Calculated properties

Task: estimate the PET-MAD-S 1.6+D3(BJ) (machine-learned potential) result for CdHg3Te4 (No. 160).
Answer: volume of the conventional unit cell (hexagonal axes) 834.4 Å³ and number of formula units Z 3

Q: What does r2SCAN give for Ba3Pd4Sn4 (No. 71)?
A: The volume of the conventional unit cell (Z = 2) is 606.8 Å³ and the volume per atom is 27.58 Å³.

Task: estimate the PET-OMAD-S (machine-learned potential) result for ordered Ge0.75Sn0.25 (No. 8).
Answer: volume of the conventional unit cell 614.8 Å³ and number of atoms in the cell 24

Q: What does r2SCAN give for LaBe3H9 (No. 1)?
A: The volume of the conventional unit cell is 241.8 Å³ and the number of formula units Z is 2.

Q: What does PET-OMat-S (machine-learned potential) give for RbCs3BrICl2 (P4/mmm)?
A: The volume of the conventional unit cell is 393.1 Å³, the number of formula units Z is 1 and the volume per atom is 49.14 Å³.

Q: What does r2SCAN give for TiRuSi (No. 189)?
A: The volume of the conventional unit cell (Z = 3) is 127.8 Å³ and the volume per atom is 14.20 Å³.

Q: What does r2SCAN+rVV10 give for Ba3S2 (No. 166)?
A: The volume of the conventional unit cell (hexagonal axes) is 598.5 Å³ and the number of formula units Z is 3.

Task: estimate the r2SCAN+rVV10 result for C9H7FO2S (No. 2).
Answer: volume of the conventional unit cell (40 atoms) 408.4 Å³

Task: estimate the r2SCAN result for LiCuSb (No. 129).
Answer: volume of the conventional unit cell (6 atoms) 107.8 Å³

Q: What does PBE give for gallium(III) phosphide?
A: The volume of the conventional unit cell is 166.9 Å³, the number of atoms in the cell is 8 and the volume per atom is 20.86 Å³.

Q: What does r2SCAN give for YTiRuO6 (No. 12)?
A: The volume of the conventional unit cell (Z = 4) is 437.8 Å³.

Task: estimate the r2SCAN result for SrPd3Ag2 (P6/mmm).
Answer: volume of the conventional unit cell (Z = 1) 117.7 Å³

Q: What does PW91 give for MoTiSi2 (No. 187)?
A: The volume of the conventional unit cell is 60.24 Å³ and the number of atoms in the cell is 4.

Q: What does CHGNet 0.3.0 (machine-learned potential) give for cadmium(II) oxide (No. 136)?
A: The volume of the conventional unit cell is 141.7 Å³ and the number of formula units Z is 4.

Q: What does PBEsol give for ScCuGa2 (Cmcm)?
A: The volume of the conventional unit cell is 249.3 Å³, the number of atoms in the cell is 16 and the volume per atom is 15.58 Å³.

Task: estimate the HSE06 result for V4Ni2Pd (No. 65).
Answer: volume of the conventional unit cell 176.3 Å³ and number of atoms in the cell 14

Task: estimate the SCAN result for Hf3InN (No. 47).
Answer: volume of the conventional unit cell (5 atoms) 87.67 Å³

Task: estimate the r2SCAN result for MgZrAl2 (P4/mmm).
Answer: volume of the conventional unit cell 73.20 Å³, number of atoms in the cell 4 and volume per atom 18.30 Å³

Task: estimate the r2SCAN result for Zn3MoO6 (No. 157).
Answer: volume of the conventional unit cell 126.5 Å³ and number of formula units Z 1

Q: What does PET-OMat-S (machine-learned potential) give for ordered Si2.5Ge0.5P4 (No. 6)?
A: The volume of the conventional unit cell (14 atoms) is 297.6 Å³.

Q: What does BEEF-vdW give for ZrCo3B (No. 221)?
A: The volume of the conventional unit cell is 58.34 Å³, the number of formula units Z is 1 and the volume per atom is 11.67 Å³.

Q: What does r2SCAN+rVV10 give for AgHgTeBr (Pbam)?
A: The volume of the conventional unit cell (Z = 4) is 485.8 Å³.

Q: What does rev-vdW-DF2 give for moschelite (mercury(I) iodide)?
A: The volume of the conventional unit cell (8 atoms) is 285.0 Å³.

Task: estimate the r2SCAN+D3(BJ) result for Al2Ga2SSe5 (No. 164).
Answer: volume of the conventional unit cell 213.4 Å³ and number of formula units Z 1

Task: estimate the r2SCAN+D4 result for Cd(NH3)2Br2 (C2/m).
Answer: volume of the conventional unit cell (Z = 2) 295.9 Å³

Q: What does PBE give for Mg10TlPb (No. 5)?
A: The volume of the conventional unit cell (Z = 2) is 568.2 Å³.

Task: estimate the r2SCAN result for ZnZrBi (No. 129).
Answer: volume of the conventional unit cell (Z = 2) 136.5 Å³

Q: What does r2SCAN give for Cs2Sr2PBi (No. 99)?
A: The volume of the conventional unit cell (Z = 1) is 267.7 Å³.

Q: What does r2SCAN give for Tl4Ba3V2O8TeBr2 (No. 164)?
A: The volume of the conventional unit cell is 478.2 Å³ and the number of formula units Z is 1.

Task: estimate the PBEsol result for CaDyIr2Al (C2).
Answer: volume of the conventional unit cell (Z = 2) 197.0 Å³

Q: What does r2SCAN-L give for WAlS4 (No. 65)?
A: The volume of the conventional unit cell (12 atoms) is 227.7 Å³.

Task: estimate the r2SCAN+rVV10 result for ordered Hf0.75Zr0.25N (No. 65).
Answer: volume of the conventional unit cell 185.3 Å³ and number of atoms in the cell 16